{"compound": "C12H25Cl3CuN4", "space_group": "R3", "method": "HSE06", "max abs(m) in Cu atomic spheres [Bohr magnetons]": 0.69}